First-principles data

We ran PET-OMat-S (machine-learned potential) on Sr3Ca3CoCu2Al3 in Cm (at 2 GPa) and found that its lowest optical phonon at the zone centre (negative if imaginary) is 70.16 cm⁻¹.

We ran DFT (r2SCAN) on Mo<sub>2</sub>MnS<sub>4</sub> in No. 12 and found that its electron density of states mass is 6.0 m_e, its effective density of conduction states at 300 K is 3.7e+20 per cm³, its distance to the next conduction band of its spin is 0.00 eV, its hole mass is 0.92 m_e, its hole density of states mass is 2.5 m_e and its effective density of valence states at 300 K is 9.9e+19 per cm³.

When LiAgS4O14 in P-1 is calculated with r2SCAN shifted to the HSE06 gap, the refractive index at 589 nm (at 49° from b) is 1.63, the refractive index at 589 nm (at 48° from b) is 2.31 and the refractive index at 589 nm (at 31° from c) is 2.91.

We ran r2SCAN+SOC on hole transport in cubic pyrochlore calcium pyroniobate and found that its Seebeck coefficient at 300 K (doping 1e+18 per cm³) is 693 μV/K, its Seebeck coefficient at 300 K (doping 1e+19 per cm³) is 495 μV/K, its Seebeck coefficient at 300 K (doping 1e+20 per cm³) is 301 μV/K and its Seebeck coefficient at 300 K (doping 1e+21 per cm³) is 130 μV/K.

We ran DFT (r2SCAN) on PtNiCoFe in No. 47 and found that its resistivity times mean free path along worst axis is 10.9 ×10⁻¹⁶ Ω m² and its spin polarisation of current is 56 %.

We ran DFT (r2SCAN) on ZnHgBeS<sub>3</sub> in No. 44 ((100) biaxial strain, ε<sub>∥</sub> = +1.5%, ε<sub>⊥</sub> = 0) and found that its lowest optical phonon at the zone centre (negative if imaginary) is 33.36 cm⁻¹, its mean electronic relative permittivity is 6.295 and its long-wavelength refractive index (mean over directions) is 2.509.

When CuCeLiCl<sub>6</sub> in No. 2 is calculated with DFT (r2SCAN), the site moments (Ce) is 0.71 μB and the site moments (Cu) is -0.45 μB.

When Th<sub>2</sub>AcLiN<sub>4</sub> in No. 63 is calculated with DFT (r2SCAN), the electrons per atom (filled shells, Th 5f) is 0.7, the band centre from the valence band top (filled shells, Th 5f) is -1.38 eV, the electrons per atom (filled shells, N 2p) is 4.0 and the band centre from the valence band top (filled shells, N 2p) is -1.67 eV.